Calculated properties

FePt$_{2}$Ni (space group #47) / EAM (force field) / unit-cell volume: 50.86 Å³ / number of formula units Z: 1
HfBe$_{5}$ (space group #191) / r2SCAN / cell volume V (6 atoms): 60.72 Å³
ordered PbHf$_{0.5}$Ti$_{0.5}$O$_{3}$ (space group #225) / MACE-MPA-0 (machine-learned potential) / unit-cell volume (40 atoms): 536.8 Å³
H2HgSnO4 (space group Pmc21) / MACE-MPA-0 (machine-learned potential) / conventional cell volume: 184.3 Å³ / number of atoms in the cell: 16
GeBi$_{2}$Te$_{4}$ (space group #166) / GFN1-xTB (tight binding) / unit cell volume (hexagonal axes): 591.8 Å³ / number of formula units Z: 3 / volume per atom: 28.18 Å³
CsBa$_{2}$Sr$_{4}$Ca$_{2}$H$_{5}$S$_{6}$ (space group #139) / r2SCAN / unit cell volume: 974.8 Å³ / number of atoms in the cell: 40
Zr$_{4}$Ni$_{4}$LiAg (space group #127) / PBEsol / unit-cell volume: 322.3 Å³ / number of formula units Z: 2 / volume per atom: 16.11 Å³
LaYCuZn (space group F-43m) / SOGGA / unit cell volume (Z = 4): 360.1 Å³ / volume per atom: 22.51 Å³
Ca$_{3}$Hf$_{2}$ZrSb$_{6}$ (space group #8) / PET-MAD-S 1.6 (machine-learned potential) / unit-cell volume: 680.6 Å³ / number of atoms in the cell: 24
Be$_{2}$Mg$_{2}$STe$_{3}$ (space group #25) / HISS / volume of the unit cell: 199.2 Å³ / number of formula units Z: 1 / volume per atom: 24.90 Å³
PdAgZnAl (space group #216) / MACE-MPA-0 (machine-learned potential) / volume of the conventional unit cell: 244.9 Å³ / number of formula units Z: 4
germanium-III / PET-OMAD-S (machine-learned potential) / volume of the unit cell (12 atoms): 242.9 Å³
Al$_{5}$P$_{2}$As$_{3}$ (space group #160) / PBE / unit cell volume (hexagonal axes): 672.4 Å³ / number of formula units Z: 3
Zr$_{8}$NbBi$_{2}$ (space group #12) / r2SCAN / cell volume (22 atoms): 503.8 Å³ / volume per atom: 22.90 Å³
CdHgZn$_{2}$O$_{4}$ (space group #160) / LDA / unit-cell volume (hexagonal axes): 326.2 Å³ / number of formula units Z: 3
NbRuAs (space group #46) / r2SCAN / unit-cell volume: 552.2 Å³ / number of atoms in the cell: 36
Na$_{2}$Au$_{3}$In (space group #194) / r2SCAN / cell volume V: 254.0 Å³ / number of atoms in the cell: 12
ordered Sn$_{0.5}$Ge$_{0.1875}$Si$_{0.3125}$ (space group #6) / PBEsol / unit cell volume: 435.1 Å³ / number of atoms in the cell: 16
Ca$_{5}$VO$_{6}$ (space group #12) / PBEsol (remark: not the ground state) / unit cell volume: 304.5 Å³ / number of atoms in the cell: 24 / volume per atom: 12.69 Å³
TlBa2AlS4 (space group Pnma) / r2SCAN+rVV10 / cell volume V (Z = 4): 876.8 Å³ / volume per atom: 27.40 Å³
Rh$_{4}$Zn$_{3}$Si (space group #139) / r2SCAN / volume of the conventional unit cell: 208.2 Å³ / number of atoms in the cell: 16
Sc$_{2}$InN$_{3}$ (space group #164) / HSE06 / cell volume V: 70.50 Å³ / number of atoms in the cell: 6
SnZnO2 (space group P4/nmm) / rev-vdW-DF2 / volume of the unit cell (Z = 2): 136.7 Å³
InGa$_{3}$N$_{4}$ (space group #160) / GFN1-xTB (tight binding) / cell volume (hexagonal axes): 332.9 Å³ / number of formula units Z: 3 / volume per atom: 13.87 Å³
CuPt$_{3}$O$_{6}$ (space group #65) / HSE06+D3 / cell volume V: 216.0 Å³ / number of formula units Z: 2
Re$_{3}$Si (space group #225) / optB86b-vdW / volume of the conventional unit cell: 227.7 Å³ / number of formula units Z: 4
Zn4TeSe3 (space group P-43m) / PBEsol / unit cell volume: 190.1 Å³ / number of atoms in the cell: 8 / volume per atom: 23.76 Å³
Mg$_{3}$Ag$_{2}$S$_{4}$ (space group #215) / PBE+D3(BJ) / volume of the conventional unit cell (Z = 1): 201.1 Å³
Hf$_{2}$TiVN$_{4}$ (space group #10) / PBE / unit cell volume: 84.41 Å³ / number of formula units Z: 1 / volume per atom: 10.55 Å³
Mn$_{4}$Al$_{5}$Bi (space group #129) / r2SCAN / cell volume (20 atoms): 329.4 Å³ / volume per atom: 16.47 Å³
ZrSe$_{2}$Br$_{2}$ (space group #2) / r2SCAN+rVV10 / unit-cell volume (Z = 2): 278.9 Å³
lanthanum lutetium oxide (space group #74) / PBEsol / unit cell volume: 290.8 Å³ / number of atoms in the cell: 20 / volume per atom: 14.54 Å³